Task: estimate the r2SCAN result for Ag2GeSTe2 in P3m1.
Answer: unit cell volume (6 atoms) 136.6 Å³

Q: What does PBEsol give for tetragonal Sc2MnAgC in P4/mmm (remark: not the ground state)?
A: The unit cell volume (Z = 1) is 76.56 Å³.

Q: What does HSE06 give for orthorhombic ordered SiSe1.5S0.5 in Fmm2?
A: The unit cell volume is 508.6 Å³ and the number of atoms in the cell is 24.

Q: What does r2SCAN+rVV10 give for triclinic Ag3I2Br2 in P-1?
A: The unit cell volume is 194.2 Å³ and the number of atoms in the cell is 7.

Task: estimate the PBEsol result for hexagonal MgS in P6_3mc.
Answer: unit cell volume (Z = 6) 270.5 Å³

Q: What does r2SCAN+rVV10 give for monoclinic CsPt2Bi2 in C2/m?
A: The unit cell volume is 302.3 Å³ and the number of atoms in the cell is 10.

Task: estimate the r2SCAN result for hexagonal Sc3Pt3BeSi2 in P-62m.
Answer: unit cell volume 140.8 Å³, number of formula units Z 1 and volume per atom 15.65 Å³

Task: estimate the HSE06 result for monoclinic Cu4ZnAl in C2/m.
Answer: unit cell volume 152.3 Å³ and number of atoms in the cell 12

Task: estimate the PBEsol result for hexagonal EuF3 in P6_3/m.
Answer: unit cell volume (Z = 2) 113.3 Å³

Task: estimate the HSE06 result for tetragonal Sc2Ir3PdSi4 in P-4m2.
Answer: unit cell volume (10 atoms) 157.5 Å³ and volume per atom 15.75 Å³

Q: What does PBE give for GeSiO4 in Cmmm?
A: The unit cell volume is 107.1 Å³ and the number of formula units Z is 2.

Task: estimate the EAM (force field) result for tetragonal Pt4CoNi in P4/nmm.
Answer: unit cell volume 162.3 Å³, number of formula units Z 2 and volume per atom 13.52 Å³

Q: What does r2SCAN give for B2 MnNi in Pm-3m?
A: The unit cell volume (2 atoms) is 24.92 Å³.

Q: What does MACE-MPA-0+D3(BJ) (machine-learned potential) give for rhombohedral ordered Hg0.5Zn0.5O in R-3m?
A: The unit cell volume (hexagonal axes) is 166.1 Å³ and the number of atoms in the cell is 12.

Task: estimate the PET-MAD-S 1.6+D3(BJ) (machine-learned potential) result for monoclinic BiAs3S6 in P2_1/m.
Answer: unit cell volume 453.5 Å³ and number of atoms in the cell 20

Q: What does PBE give for hexagonal AcAlSi in P-6m2?
A: The unit cell volume is 75.18 Å³ and the number of atoms in the cell is 3.

Q: What does PBE give for orthorhombic Rb2PtSe2 in Immm?
A: The unit cell volume (10 atoms) is 305.2 Å³.

Task: estimate the SG4 result for orthorhombic WN in Pnma.
Answer: unit cell volume 79.75 Å³ and number of atoms in the cell 8

Task: estimate the PBEsol result for orthorhombic BaIr in Pnma.
Answer: unit cell volume 238.8 Å³ and number of formula units Z 4

Q: What does r2SCAN give for chalcopyrite AgInS2?
A: The unit cell volume is 393.4 Å³, the number of formula units Z is 4 and the volume per atom is 24.59 Å³.

Task: estimate the MACE-MPA-0 (machine-learned potential) result for orthorhombic Ga4AlP4Sb in Imm2.
Answer: unit cell volume 448.6 Å³ and number of formula units Z 2

Task: estimate the r2SCAN+rVV10 result for SiSe2 in P21/c.
Answer: unit cell volume (12 atoms) 319.4 Å³

Q: What does r2SCAN+rVV10 give for CsHf2PTe2 in P-3m1?
A: The unit cell volume is 163.0 Å³, the number of atoms in the cell is 6 and the volume per atom is 27.16 Å³.

Task: estimate the rVV10 result for monoclinic RuO4 in C2/c.
Answer: unit cell volume 297.9 Å³ and number of atoms in the cell 20